Computed values

- CoGaNbO6 in P312: r²SCAN+U unit cell volume 88.92 Å³, number of atoms in the cell 9
- TaWSSe3 in P3m1, No. 156: rVV10 unit cell volume (6 atoms) 127.7 Å³, volume per atom 21.28 Å³
- YNiIn5 in P4/mmm, No. 123: r²SCAN unit cell volume (7 atoms) 156.0 Å³
- ZnCr2O2(PO4)2 in P21/c, No. 14: r²SCAN+U unit cell volume 325.5 Å³, number of atoms in the cell 30
- SbAlPAs in R3m, No. 160: PET-OMat-S (machine-learned potential) unit cell volume (hexagonal axes) 659.0 Å³, number of formula units Z 6
- Cd2Ni3O8 in C2/m, No. 12: r²SCAN+rVV10 unit cell volume 276.4 Å³, number of formula units Z 2
- Cs2AlF5 (dicesium pentafluoroaluminate) in P4/mmm, No. 123: r²SCAN unit cell volume 166.1 Å³, number of atoms in the cell 8
- Hf2WPd in P4/mmm, No. 123: GGA-PBEsol unit cell volume (4 atoms) 71.01 Å³
- K2Ca3Ge8 in Pm, No. 6: r²SCAN unit cell volume (Z = 1) 353.2 Å³, volume per atom 27.17 Å³
- TiNbCo5Pt in Pmm2, No. 25: HSE unit cell volume (Z = 1) 95.37 Å³
- TiTaCr in Cmcm, No. 63: r²SCAN unit cell volume 1133 Å³, number of atoms in the cell 72
- Cu2HgSnSe2Te2 in Fmm2, No. 42: GGA-PBEsol unit cell volume 856.2 Å³, number of atoms in the cell 32
- MgAlV3N5 in P3m1, No. 156: r²SCAN unit cell volume 86.20 Å³, number of atoms in the cell 10, volume per atom 8.620 Å³
- ordered Mg0.25Cd0.75S in P-43m, No. 215: PET-OMat-S (machine-learned potential) unit cell volume 202.8 Å³, number of atoms in the cell 8
- Zr6Mn2FeRh3 in Cmmm, No. 65: HSE unit cell volume (24 atoms) 400.3 Å³
- TaNb2CN2 in Imm2, No. 44: PET-OMat-S (machine-learned potential) unit cell volume 134.3 Å³, number of atoms in the cell 12, volume per atom 11.19 Å³
- La2Co2Al in Immm, No. 71: GGA-PBEsol unit cell volume (10 atoms) 196.2 Å³, volume per atom 19.62 Å³
- monoclinic trinickel tetraselenide: GGA-PBEsol unit cell volume (14 atoms) 223.4 Å³
- HfW2O8 (hafnium tungstate) in C2/m, No. 12: rVV10 (remark: doubtful) unit cell volume (Z = 2) 352.7 Å³
- La3SbSe6 in Pm: r²SCAN+D4 unit cell volume 687.4 Å³, number of atoms in the cell 20
- LiZrGa2 in P4/mmm, No. 123: r²SCAN+rVV10 unit cell volume (4 atoms) 66.00 Å³
- Ca2In3GaTe8 in Pm, No. 6: BLYP unit cell volume 541.5 Å³, number of formula units Z 1
- Cd (elemental cadmium) in I4/mmm, No. 139: r²SCAN unit cell volume 44.49 Å³, number of atoms in the cell 2
- Fe2CoPd in Pmmm, No. 47: MACE-MPA-0 (machine-learned potential) unit cell volume (Z = 3) 154.2 Å³
- BaTiNiAs2 in I-4m2, No. 119: PET-OMat-S (machine-learned potential) unit cell volume 220.9 Å³, number of atoms in the cell 10, volume per atom 22.09 Å³
- Ca3VO4 in Pm-3m, No. 221: revPBE unit cell volume 107.0 Å³, number of atoms in the cell 8, volume per atom 13.38 Å³
- TiMo2Se2Te4 in P3m1, No. 156: rVV10 unit cell volume (Z = 1) 232.5 Å³
- ordered Si1.5Sn0.25Ge0.25C in P1, No. 1: r²SCAN unit cell volume (12 atoms) 164.3 Å³
- Hf4GaS8 in F-43m, No. 216: HSE12 unit cell volume 1128 Å³, number of atoms in the cell 52
- ScMnRh2 in Fm-3m: GGA-PBE unit cell volume 246.1 Å³, number of formula units Z 4
- BaTiF6 (barium fluorotitanate) in R-3, No. 148: r²SCAN unit cell volume (hexagonal axes, Z = 3) 337.4 Å³
- ReCo3 in P63/mmc, No. 194: r²SCAN (remark: doubtful) unit cell volume (8 atoms) 89.65 Å³